First-principles data

| Compound | Symmetry | System | Functional | Electronic heat capacity coefficient γ [mJ/(mol K²)] |
|---|---|---|---|---|
| Mg-Ti-Au compound Mg2TiAu3 | P4/mmm, #123 | (1 1 0) surface plane, d_slab = 8.9 Å | PBEsol+DMFT | 21.576 |
| CoRh6Pt | P4/mmm | - | PBEsol+DMFT | 49.280 |